{"formula": "CrFe2Al", "sg": "Fm-3m", "xc": "SevenNet-l3i5 (machine-learned potential)", "unit cell volume [Å³]": 182.3, "number of formula units Z": 4}
{"formula": "RaFe2AmO5", "sg": "No. 129", "xc": "r2SCAN+U", "unit cell volume [Å³]": 249.8, "number of formula units Z": 2, "volume per atom [Å³]": 13.88}
{"formula": "CaCu2Al", "sg": "No. 166", "xc": "r2SCAN", "cell volume (hexagonal axes) [Å³]": 610.2, "number of atoms in the cell": 36}
{"formula": "BaAlInSe2Te2", "sg": "No. 40", "xc": "vdW-DF3-opt1", "unit cell volume (Z = 4) [Å³]": 919.2}
{"formula": "SrMg2P2", "sg": "No. 164", "xc": "SevenNet-l3i5 (machine-learned potential)", "cell volume V (5 atoms) [Å³]": 117.2, "volume per atom [Å³]": 23.44}
{"formula": "Ag2Au8In", "sg": "C2/m", "xc": "r2SCAN", "unit cell volume [Å³]": 411.8, "number of formula units Z": 2}
{"formula": "CoNiPd", "sg": "No. 156", "xc": "PBE", "cell volume [Å³]": 37.80, "number of atoms in the cell": 3}
{"formula": "SrCa2I6", "sg": "No. 12", "xc": "r2SCAN+rVV10", "unit-cell volume [Å³]": 777.6, "number of atoms in the cell": 18}
{"formula": "LiScS2", "sg": "R3m", "xc": "PBE", "conventional cell volume (hexagonal axes, 12 atoms) [Å³]": 280.6}
{"formula": "La2TaIr4Ge3", "sg": "P-4m2", "xc": "r2SCAN", "unit cell volume [Å³]": 190.8, "number of atoms in the cell": 10}
{"formula": "tiemannite (HgSe)", "xc": "r2SCAN", "volume of the unit cell [Å³]": 237.5, "number of formula units Z": 4}
{"formula": "NbHfPt2Se8", "sg": "No. 12", "xc": "r2SCAN+rVV10", "cell volume [Å³]": 545.9, "number of formula units Z": 2}
{"formula": "AlB2-type ScB2", "sg": "P6/mmm", "xc": "LAK", "unit cell volume [Å³]": 30.60, "number of atoms in the cell": 3}
{"formula": "Cr3RuCN3", "sg": "No. 156", "xc": "PET-OMat-S (machine-learned potential)", "unit cell volume (Z = 1) [Å³]": 69.47}
{"formula": "In3VO6", "sg": "No. 206", "xc": "r2SCAN", "unit cell volume (80 atoms) [Å³]": 993.6}
{"formula": "FeGa2Se4", "sg": "No. 121", "xc": "PBE", "volume of the conventional unit cell (14 atoms) [Å³]": 349.1, "volume per atom [Å³]": 24.94}
{"formula": "CdHg2Te3", "sg": "Cmc21", "xc": "r2SCAN", "unit cell volume (24 atoms) [Å³]": 850.7}
{"formula": "GeSc2SeTe2S", "sg": "Imm2", "xc": "PET-OMAD-S (machine-learned potential)", "unit cell volume [Å³]": 349.3, "number of formula units Z": 2}
{"formula": "Sn2SiO6", "sg": "No. 93", "xc": "r2SCAN+rVV10", "cell volume V [Å³]": 436.7, "number of atoms in the cell": 36, "volume per atom [Å³]": 12.13}
{"formula": "CsCl-type PdAl", "xc": "r2SCAN", "volume of the unit cell [Å³]": 28.41, "number of atoms in the cell": 2, "volume per atom [Å³]": 14.20}
{"formula": "RbCr5Se8", "sg": "No. 10", "xc": "r2SCAN", "unit-cell volume (14 atoms) [Å³]": 329.7, "volume per atom [Å³]": 23.55}
{"formula": "VMoO5", "sg": "No. 107", "xc": "vdW-DF-C09", "unit cell volume [Å³]": 228.9, "number of atoms in the cell": 14}
{"formula": "MgZrS2", "sg": "No. 194", "xc": "SOGGA11", "volume of the conventional unit cell [Å³]": 141.0, "number of formula units Z": 2}
{"formula": "Ba20PtRu11O48", "sg": "No. 6", "xc": "r2SCAN", "unit-cell volume (80 atoms) [Å³]": 1277}